Simulation summary

ScHf$_{3}$Sn$_{2}$C$_{2}$ (P3m1); r2SCAN; mean Bader charge (Sc): 1.58 e; mean Bader charge (Hf): 1.66 e; mean Bader charge (Sn): -1.00 e; mean Bader charge (C): -2.28 e
β-AlF$_{3}$, substitutional germanium impurity at the aluminum site, Wyckoff 8d, x = 0.25, y = 0.25, z = 0; r2SCAN with HSE06 band edges; zero phonon line (hole capture at charge 0): 6.49 eV; relaxation energy (hole capture at charge 0): 2.63 eV; mean phonon energy (hole capture at charge 0): 71 meV; lower bound on the Huang Rhys factor (hole capture at charge 0): 36.8; classical barrier to nonradiative capture (hole capture at charge 0): 1.41 eV; emission peak if radiative (hole capture at charge 0): 3.86 eV
GaBP2 (R3m), +1.5% biaxial strain in the (10-10) plane; MACE-MPA-0 (machine-learned potential); volume: 16 Å³ per atom
Ti$_{2}$MoNi (P4/mmm); r2SCAN; states at the Fermi level: 0.87 per eV per atom